DFT results

| Crystal | Space group | Theory | Remark | Result |
|---|---|---|---|---|
| SrRh2S6 (strontium rhodium sulfide) | P-31m, trigonal | DFT (r2SCAN) | - | unit-cell volume (9 atoms) 180.1 Å³ |
| Nb-Ni-Cu-Al compound NbNiCuAl | I-4m2, tetragonal | hybrid DFT (HSE06) | - | unit-cell volume 108.3 Å³; number of formula units Z 2 |
| Na2FeGaF7 (sodium iron gallium fluoride) | Imma, orthorhombic | PBE+U | - | unit-cell volume 590.5 Å³; number of formula units Z 4 |
| Ag2Se (silver selenide) | I4/mmm, tetragonal | MACE-MPA-0 (machine-learned potential) | doubtful | unit-cell volume (6 atoms) 133.2 Å³; volume per atom 22.20 Å³ |